1. C22H14N8O14 in P-1: r2SCAN+rVV10 energy above the ground-state hull 533 meV atom⁻¹, atomisation energy per atom 4.98 eV per atom, ρ 1.82 g/cm^3
2. Ba4 O1 P2 in Cmce: HSE06+SOC undoped Seebeck coefficient at 900 K -526 uV/K
3. Pb1 Se3 Si1 in C2/m: r2SCAN+rVV10 E_f -0.6 eV per atom
4. Cd1 S1 in R3m, (0001) in-plane biaxial strain of +0.75%: rVV10 theoretical band gap 0.9 eV [measured: unstrained Cd1 S1 (phase not stated): band gap 2.4 eV (bulk crystal)]
5. Cs2ThBr6 in Fm-3m: DFT (r2SCAN) (remark: doubtful) orientationally averaged effective hole mass (harmonic average) 1.626 mₑ
6. Bi1 Ru1 Te1 in P2_1/c: rev-vdW-DF2 net magnetic moment μ 0.0 Bohr magnetons per atom
7. ordered HgSe0.6Te0.4 in Imm2, pressurized to 2 GPa: hybrid DFT (HSE06) theoretical band gap 0.0 eV
8. Bi1 Ca4 S1 Sb1 in I4mm: r2SCAN+SOC (remark: The undoped crystal's own electrons and holes change the coefficient by 10 μV/K or more up to 10¹⁸ per cm³ at 900 K, and the second set's often at heavier doping and lower temperature too. Those values hang on the gap, and on giving electrons and holes the same relaxation time. r2SCAN usually makes a gap too narrow) undoped Seebeck coefficient at 600 K 71 uV/K, undoped Seebeck coefficient at 900 K 61 uV/K
9. Ge1 In2 S5 in C2/m: r2SCAN+rVV10 E_f -0.6 eV per atom
10. Li10AuN3 in P-6m2: DFT (r2SCAN) in-plane (ab) electron effective mass 0.64 mₑ, m_e* along c 0.089 mₑ
11. Ni1 O4 V1 in C2/m, +3% uniaxial deformation along [010], cell otherwise fixed: hybrid DFT (HSE06) net magnetic moment μ 0.2 Bohr magnetons per atom
12. Bi5 Ca3 Pd6 in Immm: DFT (r2SCAN) width of the energy range where the principal components of Re ε differ in sign 0.00 eV, mean imaginary part of the interband dielectric function from 800 to 2500 nm 34
13. C7H5BrO2 in C2/c: r2SCAN+rVV10 shifted to the HSE06 gap refractive index in the long-wavelength limit 1.84, electronic contribution to the dielectric constant 3.37, real refractive index (589 nm) 1.89, birefringence in the long-wavelength limit 0.360, birefringence at 589 nm 0.403, Abbe value 20
14. Co5 Sc1 in F-43m: DFT (r2SCAN) unscreened Drude plasma frequency ħω_p 4.09 eV, lowest-energy plasmon 9.67 eV, negative of the ratio of the real to the imaginary part of the permittivity at 633 nm 0.33, α_s (opaque sample) 35 %, T_vis of a 10 nm film 20 %, mean imaginary part of the interband dielectric function from 800 to 2500 nm 52
15. Al1 As3 In3 N1 in P3m1, (0001) in-plane biaxial strain of +2.4%: DFT-PBEsol E(ε) − E(0) 10.46 meV atom⁻¹, mean in-plane normal stress in the tension-positive convention 2.854 GPa
16. monoclinic tantalum diarsenide (100)/trigonal silicon nitride (10-10): r2SCAN+rVV10 (remark: this method failed a lab check: work of separation) work of separation per unit area 2.01 J/m2
17. NiAs-type CrTe in P63/mmc: DFT (r2SCAN) Cr 3d projected DOS at the Fermi level (states/eV per Cr atom) 0.38, Te 5s projected DOS at the Fermi level (states/eV per Te atom) 0.037, Te 5p projected DOS at the Fermi level (states/eV per Te atom) 0.27
18. Rh1 Tb1 Zn1 in Pnma: DFT (r2SCAN) Im ε_inter at ħω = 3 eV 16, Im ε_inter at ħω = 5 eV 5.6
19. Rh1 Sn1 Y1 in P-62m: PBEsol+SOC room-temperature resistivity 64 micro-ohm cm
20. Cl5 F1 Pu1 in Imm2: hybrid DFT (HSE06) theoretical band gap 0.0 eV
21. Ga4 Mo1 Rh5 in P4/mmm: DFT (r2SCAN) n(Mo 4d) per atom summed over filled states 5.1, occupied Mo 4d band center relative to the Fermi level -2.82 eV, n(Rh 4d) per atom summed over filled states 8.4, occupied Rh 4d band center relative to the Fermi level -3.13 eV, n(Ga 4s) per atom summed over filled states 1.0, occupied Ga 4s band center relative to the Fermi level -8.17 eV
22. Bi1 Ca1 O6 Sb1 in P-31c, temperature: 300 K: DFT (r2SCAN) phononic part of the thermal conductivity for heat flow along the crystallographic a axis 9.2 W/m-K, phonon thermal conductivity along b 9.2 W/m-K, κ_ph ∥ c 3.6 W/m-K
23. Hf2Sn2S5Se3 in Pm: HSE06+D3 ρ 5.592 g/cm^3, average nearest-neighbor distance ⟨d_NN⟩ 2.570 Å, unit cell dimension a 6.449 Å, lattice constant b 3.676 Å, c 12.43 Å, β (conventional cell) 92.10 deg
24. Bi2 Co1 Hf6 in P-62m: Eliashberg theory (on r2SCAN's linear response, with PBEsol's spin-orbit correction) electronic heat capacity coefficient calculated with r2SCAN, after any correction for spin-orbit interaction 18.64 mJ/(mol K²), r2SCAN superconducting critical temperature from the anisotropic Eliashberg equations with any spin–orbit coupling (SOC) correction applied 1.3 K, electron-phonon coupling constant λ 0.57, superconducting transition temperature from isotropic Eliashberg theory 1.2 K, defect-free London length λ_L calculated with r2SCAN, including the spin-orbit correction if any 77 nm, ξ_0 (clean limit) 274.8 nm
25. Nb1 S2 in C2/m: rev-vdW-DF2 cell volume per atom 19 Å^3/atom
26. FeH2Br5 in P21/m: r2SCAN+U+rVV10 m_e* (DOS) 10 mₑ, effective density of states in the conduction band at 300 K 8e+20 cm⁻³, energy offset of the next same-spin conduction band 0.00 eV, effective mass of a hole (m*_h) 2.8 mₑ, hole density-of-states effective mass 4.2 mₑ, hole effective density of states (Nv) at 300 K 2.2e+20 cm⁻³
27. Ga2 Ni1 Pt3 Y2 in P3m1: DFT (r2SCAN) electric field gradient V_zz at Ni -2.83 ×10²¹ V/m², η_Q(Ni) 0.00, Ni NQCC (absolute value) 11.1 MHz, frequency of the uppermost Ni NQR line 5.55 MHz
28. Cr5Fe in Cmmm: EV93 net magnetic moment μ 0.4 Bohr magnetons per atom
29. HfZrO4 in P21, H on O's site, site 2a at 0.43 0.14 0.37: DD-RSH-CAM (remark: further charges may be stable) emission bandwidth at 300 K for hole capture by a center of charge 0 0.66 eV
30. Ba1 Se4 Ti1 Zn1 in P4/nbm, mobile holes (h⁺): r2SCAN+SOC Seebeck coefficient S at T = 900 K and doping concentration 1e+18 cm⁻³ 698 uV/K, Seebeck coefficient S at T = 900 K and doping concentration 1e+19 cm⁻³ 500 uV/K, Seebeck coefficient S at T = 900 K and doping concentration 1e+20 cm⁻³ 304 uV/K, Seebeck coefficient S at T = 900 K and doping concentration 1e+21 cm⁻³ 122 uV/K
31. NiSnO3 in R-3: DFT (r2SCAN) theoretical band gap 1.8 eV
32. galena (PbS), (111) in-plane biaxial strain of -1%: DFT (LDA) lowest optical phonon frequency at Γ (imaginary shown as negative) 79.47 cm^-1